Computed values

With PBEsol, we obtain for Ba2AgAs (barium silver arsenide) [R-3m] a bulk modulus K of 23 GPa.
Calculations on P4S3 [Pnma] with r²SCAN+rVV10 shifted to the HSE06 gap yield a photon energy hν at the 1 per micron onset of direct absorption of 3.32 eV, a calculated excess of the optical onset over the energy gap of 0.08 eV, a photon energy hν at the 10 per micron onset of direct absorption of 4.32 eV, an absorption coefficient at 589 nm from direct transitions of 0.00 per μm and a photovoltaic efficiency limit of a 0.5 μm film from direct optical transitions of 2.1 %.